Simulation summary

compound	method	threshold displacement energy [eV]
Cd knocked out of AlAs at −1% strain	PBEsol Born-Oppenheimer dynamics	6.43